compound; symmetry; system; method; remark; result
SrMg₃TiN₄; I4₁/a, no. 88; Sr on the Mg site, Wyckoff site 16f, x = 0.02, y = 0.41, z = 0.06, optimal growth conditions for forming this defect; r2SCAN with HSE06 band edges; -; "defect formation energy ΔH_D,q (q = 0, E_F = E_V) 1.26 eV; defect formation energy ΔH_D,q (q = -1, E_F = E_V) 4.69 eV; defect formation energy ΔH_D,q (q = -2, E_F = E_V) 8.34 eV"
Hf₂Ta₂C₃N; Pmmm, no. 47; -; hybrid DFT (HSE06); -; calculated E_g 0.0 eV
CoCrTe4; P2/m; -; r2SCAN+rVV10; -; "slope of ln(magnetic moment) vs. ln(volume) 0.43; B 43.0 GPa"
Rb₂NaRhF₆; Fm-3m, no. 225; -; DFT (r2SCAN); -; B_0 49 GPa
NbO2I; Pnma; -; HSE06+SOC; -; relaxation-time-normalized electrical conductivity of the undoped crystal at 900 K 0.00030 ×10¹⁸ per Ω m s
ScZrN₂; P4/mmm, no. 123; -; DFT (r2SCAN); metallic, and in good metals electrons carry most of the heat; "electronic thermal conductivity from the Wiedemann–Franz law at 300 K 69 W m-1 K-1; Pugh's ductility index (B/G) 1.35; compressional wave velocity 9.09 km/s; transverse elastic wave velocity v_t 5.55 km/s; Debye velocity 6.13 km/s; characteristic Debye temperature Θ 804 K; minimal lattice thermal conductivity (k_min) 2.2 W m-1 K-1"
LaYIn₂Se₄; P2/m, no. 10; -; r2SCAN+rVV10; -; "1D u_rms(La) at 0 K 0.038 Å; 1D u_rms(Y) at 0 K 0.041 Å; 1D u_rms(In) at 0 K 0.057 Å; 1D u_rms(Se) at 0 K 0.046 Å"
perovskite SmVO₃; -; -; r2SCAN+U; -; "average self-force constant of Sm 207 N/m; average self-force constant of V 326 N/m; average self-force constant of O 185 N/m"
OsSi₂; P4/mmm, no. 123; -; SevenNet-l3i5 (machine-learned potential); -; B_0 166 GPa
ZrCo₄Ge₂; P4₂/mnm, no. 136; -; DFT (r2SCAN); -; "slope of ln(magnetic moment) vs. ln(volume) 0.94; B 172 GPa"
TiFeCoAl; F-43m; temperature: 300, bands: hse06, carriers: electrons, doping: 19; r2SCAN's bands fitted to HSE06's (with spin-orbit coupling); -; bandgap of the input band structure (HSE06 with SOC) 1.43 eV
Ti₃Co₂; P4/mmm, no. 123; -; r2SCAN+SOC; -; net spin magnetization 0.27 T